DFT results

| compound | symmetry | system | theory | result |
|---|---|---|---|---|
| Lu-Rh-Pt-Au compound LuRhPtAu | Pmmm, no. 47 | - | PET-MAD-S 1.6 (machine-learned potential) | wavenumber of the lowest-lying optical phonon at the Brillouin zone centre (negative if imaginary) 105.8 1/cm |
| sodium cadmium gallium telluride (NaCdGaTe$_{3}$) | Cm, no. 8 | - | PBEsol | wavenumber of the lowest-lying optical phonon at the Brillouin zone centre (negative if imaginary) 15.00 1/cm |
| CsClF$_{6}$ | R$\bar{3}$, no. 148 | +1.6% equibiaxial strain in (0001), other strain components zero | r2SCAN+D3(BJ)-ATM | wavenumber of the lowest-lying optical phonon at the Brillouin zone centre (negative if imaginary) 58.48 1/cm; average electronic part of the relative permittivity 2.396; zero-frequency electronic refractive index (directional average) 1.548; birefringence (n$_{e}$ − n$_{o}$) 0.020 |
| C$_{2}$Cl$_{4}$N$_{3}$P | Cmcm, no. 63 | at 8 gigapascals | r2SCAN+D3(BJ) | wavenumber of the lowest-lying optical phonon at the Brillouin zone centre (negative if imaginary) 41.58 1/cm |
| AgZnGaSe3 | Cm | - | HSE06 | wavenumber of the lowest-lying optical phonon at the Brillouin zone centre (negative if imaginary) 39.47 1/cm |
| mercury zinc sulfide (HgZn$_{3}$S$_{4}$) | Cm, no. 8 | at 1 gigapascals | MACE-MPA-0 (machine-learned potential) | wavenumber of the lowest-lying optical phonon at the Brillouin zone centre (negative if imaginary) 36.96 1/cm |
| strontium scandium hafnium oxide (SrSc$_{2}$HfO$_{6}$) | R$\bar{3}$, no. 148 | - | PBEsol | wavenumber of the lowest-lying optical phonon at the Brillouin zone centre (negative if imaginary) 106.8 1/cm; average electronic part of the relative permittivity 3.779; zero-frequency electronic refractive index (directional average) 1.944; birefringence (n$_{e}$ − n$_{o}$) -0.288 |
| MgAgAsS$_{4}$ | I$\bar{4}$, no. 82 | - | BEEF-vdW | wavenumber of the lowest-lying optical phonon at the Brillouin zone centre (negative if imaginary) 54.60 1/cm |
| lithium copper silicide (LiCu$_{2}$Si) | Fm$\bar{3}$m, no. 225 | - | r²SCAN | wavenumber of the lowest-lying optical phonon at the Brillouin zone centre (negative if imaginary) 137.5 1/cm; λ 0.281; average distance an electron travels between collisions at room temperature 18.50 nm |
| In3AuBi4 | I-42m | - | PBEsol | wavenumber of the lowest-lying optical phonon at the Brillouin zone centre (negative if imaginary) 20.78 1/cm |
| calcium copper arsenide (CaCu$_{4}$As$_{2}$) | R$\bar{3}$m, no. 166 | - | PET-OMAD-S (machine-learned potential) | wavenumber of the lowest-lying optical phonon at the Brillouin zone centre (negative if imaginary) 67.23 1/cm |
| Fe-Sn compound Fe$_{5}$Sn | P$\bar{3}$m1, no. 164 | - | HSE06 | wavenumber of the lowest-lying optical phonon at the Brillouin zone centre (negative if imaginary) 118.8 1/cm |
| Mn-Co compound MnCo | Pm$\bar{3}$m, no. 221 | +3.6% equibiaxial strain in (110) | PBEsol | wavenumber of the lowest-lying optical phonon at the Brillouin zone centre (negative if imaginary) 224.6 1/cm |
| Fe-Co-Cu compound FeCo$_{3}$Cu$_{2}$ | P2/m, no. 10 | - | PET-OMat-S (machine-learned potential) | wavenumber of the lowest-lying optical phonon at the Brillouin zone centre (negative if imaginary) 84.30 1/cm |
| rubidium lutetium chloride (Rb$_{3}$LuCl$_{6}$) | R$\bar{3}$, no. 148 | - | optPBE-vdW | wavenumber of the lowest-lying optical phonon at the Brillouin zone centre (negative if imaginary) 35.99 1/cm |
| copper hafnium phosphide (Cu$_{2}$HfP$_{2}$) | P$\bar{3}$m1, no. 164 | - | BEEF-vdW | wavenumber of the lowest-lying optical phonon at the Brillouin zone centre (negative if imaginary) 108.5 1/cm |
| potassium samarium selenide (KSmSe$_{2}$) | R$\bar{3}$m, no. 166 | at 1.5 gigapascals | CHGNet 0.3.0 (machine-learned potential) | wavenumber of the lowest-lying optical phonon at the Brillouin zone centre (negative if imaginary) 76.75 1/cm |
| Sr$_{4}$S$_{2}$BrCl$_{3}$ | Cm, no. 8 | - | r²SCAN | wavenumber of the lowest-lying optical phonon at the Brillouin zone centre (negative if imaginary) 63.70 1/cm; average electronic part of the relative permittivity 3.139; zero-frequency electronic refractive index (directional average) 1.772 |
| AgCaSeCl | R$\bar{3}$m, no. 166 | +3% equibiaxial strain in (0001) | HSE06+D3 | wavenumber of the lowest-lying optical phonon at the Brillouin zone centre (negative if imaginary) 45.71 1/cm |
| rhodium germanide (RhGe$_{2}$) | Fm$\bar{3}$m, no. 225 | lattice fixed to that of RhSn$_{2}$ | r²SCAN | wavenumber of the lowest-lying optical phonon at the Brillouin zone centre (negative if imaginary) 65.29 1/cm |
| Ti-Mo-Cr compound TiMo$_{6}$Cr | Cmmm, no. 65 | - | PBEsol | wavenumber of the lowest-lying optical phonon at the Brillouin zone centre (negative if imaginary) 163.0 1/cm |
| Ti (titanium) | P6/mmm, no. 191 | -0.75% axial strain in the [0001] direction | GFN1-xTB (tight binding) | wavenumber of the lowest-lying optical phonon at the Brillouin zone centre (negative if imaginary) -51.54 1/cm |
| calcium iridium aluminum silicide (CaIrAl$_{4}$Si$_{2}$) | P4/mmm, no. 123 | - | HSE06 | wavenumber of the lowest-lying optical phonon at the Brillouin zone centre (negative if imaginary) 94.61 1/cm |
| Zr2N | R-3m | - | PET-OMat-S (machine-learned potential) | wavenumber of the lowest-lying optical phonon at the Brillouin zone centre (negative if imaginary) 148.4 1/cm |
| GeSi$_{3}$C$_{6}$ | Cm, no. 8 | - | PET-OMAD-S (machine-learned potential) | wavenumber of the lowest-lying optical phonon at the Brillouin zone centre (negative if imaginary) 89.25 1/cm |
| Mg-La compound MgLa$_{2}$ | Cmcm, no. 63 | - | r²SCAN | wavenumber of the lowest-lying optical phonon at the Brillouin zone centre (negative if imaginary) 25.09 1/cm |
| magnesium cadmium zinc telluride (Mg$_{2}$CdZnTe$_{4}$) | P$\bar{4}$m2, no. 115 | - | r²SCAN | wavenumber of the lowest-lying optical phonon at the Brillouin zone centre (negative if imaginary) 34.96 1/cm; isotropic average of the lattice thermal conductivity tensor at room temperature 6.077 W m⁻¹ K⁻¹; lattice thermal conductivity κ$_{⊥}$ (normal to c) at room temperature 6.739 W m⁻¹ K⁻¹; κ$_{L}$ along the c axis at room temperature 4.754 W m⁻¹ K⁻¹; direction-averaged lattice contribution to the thermal conductivity at room temperature with every element isotopically pure 6.263 W m⁻¹ K⁻¹ |
| CuAg3In2 | P2/m | - | HSE06 | wavenumber of the lowest-lying optical phonon at the Brillouin zone centre (negative if imaginary) 63.02 1/cm |
| wurtzite cadmium selenide | - | -1% equibiaxial strain in (10$\bar{1}$0) | Stillinger-Weber (force field) | wavenumber of the lowest-lying optical phonon at the Brillouin zone centre (negative if imaginary) 73.98 1/cm |
| rutile GeO2 | P42/mnm | +1.5% shear strain between [001] and [100] | rigid-ion Morse (force field) | wavenumber of the lowest-lying optical phonon at the Brillouin zone centre (negative if imaginary) 216.6 1/cm |
| Sc-Zn-Al compound Sc$_{2}$ZnAl$_{3}$ | R$\bar{3}$m, no. 166 | - | PET-OMat-S (machine-learned potential) | wavenumber of the lowest-lying optical phonon at the Brillouin zone centre (negative if imaginary) 116.0 1/cm |
| titanium selenide (Ti$_{2}$Se) | P6$_{3}$/mmc, no. 194 | -1.2% equibiaxial strain in (0001) | PBEsol | wavenumber of the lowest-lying optical phonon at the Brillouin zone centre (negative if imaginary) 97.09 1/cm |